Simulation summary

According to r²SCAN, SrNiCuSi (P6_3mc) has a ΔHf of -0.41 eV/atom.